First-principles data

1. ScHfN2 in P63/mmc, #194: HSE06 hybrid DFT (remark: doubtful: it includes the strain energy of another functional's geometry) relative total energy (P4/mmm phase taken as zero) 87.86 meV/atom